Computed values

crystal, symmetry, method, result
Br4 F2 Rb2 Th1, C2/m, r2SCAN+SOC, hole-band spin splitting 0.00 meV; linear spin-splitting coefficient for holes 0.00 eV Å; spin-orbit-induced spin splitting in the conduction band 0.00 meV; spin-splitting strength α in the conduction band 0.00 eV Å
C13H8Cl2N6O2, P-1, r2SCAN+SOC, hole-band spin splitting 0.00 meV; linear spin-splitting coefficient for holes 0.00 eV Å; spin-orbit-induced spin splitting in the conduction band 0.00 meV; spin-splitting strength α in the conduction band 0.00 eV Å
Br1 Cs2 I5 Sn1, I4mm, r2SCAN+SOC, hole-band spin splitting 0.00 meV; linear spin-splitting coefficient for holes 0.08 eV Å; spin-orbit-induced spin splitting in the conduction band 0.00 meV; spin-splitting strength α in the conduction band 0.24 eV Å
Ag1 Au1 O2, P2₁/c, r2SCAN+SOC, hole-band spin splitting 0.00 meV; linear spin-splitting coefficient for holes 0.00 eV Å; spin-orbit-induced spin splitting in the conduction band 0.00 meV; spin-splitting strength α in the conduction band 0.00 eV Å
CsMgAsS3, P21/m, r2SCAN+SOC, hole-band spin splitting 0.00 meV; linear spin-splitting coefficient for holes 0.00 eV Å; spin-orbit-induced spin splitting in the conduction band 0.00 meV; spin-splitting strength α in the conduction band 0.00 eV Å
Cl2 F16 O8 Pb9, R3̄, r2SCAN+SOC, hole-band spin splitting 0.00 meV; linear spin-splitting coefficient for holes 0.00 eV Å; spin-orbit-induced spin splitting in the conduction band 0.00 meV; spin-splitting strength α in the conduction band 0.00 eV Å
CsGeSbTe3, P21/m, r2SCAN+SOC, hole-band spin splitting 0.00 meV; linear spin-splitting coefficient for holes 0.00 eV Å; spin-orbit-induced spin splitting in the conduction band 0.00 meV; spin-splitting strength α in the conduction band 0.00 eV Å
Hf1 Mg1 Na2 Te4, P2/m, r2SCAN+SOC, hole-band spin splitting 0.00 meV; linear spin-splitting coefficient for holes 0.00 eV Å; spin-orbit-induced spin splitting in the conduction band 0.00 meV; spin-splitting strength α in the conduction band 0.00 eV Å
Bi4 Hf1 Ni4 Zr2, I4̄2m, r2SCAN+SOC, hole-band spin splitting 42 meV; linear spin-splitting coefficient for holes 0.57 eV Å; spin-orbit-induced spin splitting in the conduction band 11 meV; spin-splitting strength α in the conduction band 0.35 eV Å
Cs2TlCa2F7, I4/mmm, r2SCAN+SOC, hole-band spin splitting 0.00 meV; linear spin-splitting coefficient for holes 0.00 eV Å; spin-orbit-induced spin splitting in the conduction band 0.00 meV; spin-splitting strength α in the conduction band 0.00 eV Å
Ag1 F3 Hg1, R3c, r2SCAN+SOC, hole-band spin splitting 0.00 meV; spin-orbit-induced spin splitting in the conduction band 0.00 meV; spin-splitting strength α in the conduction band 0.06 eV Å
Ba1 La1 N1 O1, Pmc2₁, r2SCAN+SOC, hole-band spin splitting 11 meV; linear spin-splitting coefficient for holes 0.08 eV Å; spin-orbit-induced spin splitting in the conduction band 0.00 meV
C₈H₁₄Cl₂Cu₂N₄S₂, P2₁/c, r2SCAN+SOC, hole-band spin splitting 0.00 meV; linear spin-splitting coefficient for holes 0.00 eV Å; spin-orbit-induced spin splitting in the conduction band 0.00 meV; spin-splitting strength α in the conduction band 0.00 eV Å
As1 Ru1 V1, F4̄3m, r2SCAN+SOC, hole-band spin splitting 0.00 meV; spin-orbit-induced spin splitting in the conduction band 0.00 meV
C₂H₆NO₄RbS₂, P2₁/c, r2SCAN+SOC, hole-band spin splitting 0.00 meV; linear spin-splitting coefficient for holes 0.00 eV Å; spin-orbit-induced spin splitting in the conduction band 0.00 meV; spin-splitting strength α in the conduction band 0.00 eV Å
Au2 F8 Zn1, P4/mcc, r2SCAN+SOC, hole-band spin splitting 0.00 meV; linear spin-splitting coefficient for holes 0.00 eV Å; spin-orbit-induced spin splitting in the conduction band 0.00 meV; spin-splitting strength α in the conduction band 0.00 eV Å
As3 Ba1 Rb1, C2/m, r2SCAN+SOC, hole-band spin splitting 0.00 meV; linear spin-splitting coefficient for holes 0.00 eV Å; spin-orbit-induced spin splitting in the conduction band 0.00 meV; spin-splitting strength α in the conduction band 0.00 eV Å
Cl4 Cs2 Sr1, Pbam, r2SCAN+SOC, hole-band spin splitting 0.00 meV; linear spin-splitting coefficient for holes 0.00 eV Å; spin-orbit-induced spin splitting in the conduction band 0.00 meV; spin-splitting strength α in the conduction band 0.00 eV Å
La3AuS6, P-1, r2SCAN+SOC, hole-band spin splitting 0.00 meV; linear spin-splitting coefficient for holes 0.00 eV Å; spin-orbit-induced spin splitting in the conduction band 0.00 meV; spin-splitting strength α in the conduction band 0.00 eV Å
Hg2 N1 O4, P2₁/c, r2SCAN+SOC, hole-band spin splitting 0.00 meV; linear spin-splitting coefficient for holes 0.00 eV Å; spin-orbit-induced spin splitting in the conduction band 0.00 meV; spin-splitting strength α in the conduction band 0.00 eV Å
Cs3 K1 O5 Sb2, Cm, r2SCAN+SOC, hole-band spin splitting 2 meV; spin-orbit-induced spin splitting in the conduction band 48 meV
Ba(N3)Cl, P21/m, r2SCAN+SOC, hole-band spin splitting 0.00 meV; linear spin-splitting coefficient for holes 0.00 eV Å; spin-orbit-induced spin splitting in the conduction band 0.00 meV; spin-splitting strength α in the conduction band 0.00 eV Å
C₃₀H₂₄N₄, P1̄, r2SCAN+SOC, hole-band spin splitting 0.00 meV; linear spin-splitting coefficient for holes 0.00 eV Å; spin-orbit-induced spin splitting in the conduction band 0.00 meV; spin-splitting strength α in the conduction band 0.00 eV Å
At1 F1 Rb1, I4/mmm, r2SCAN+SOC, hole-band spin splitting 0.00 meV; linear spin-splitting coefficient for holes 0.00 eV Å; spin-orbit-induced spin splitting in the conduction band 0.00 meV; spin-splitting strength α in the conduction band 0.00 eV Å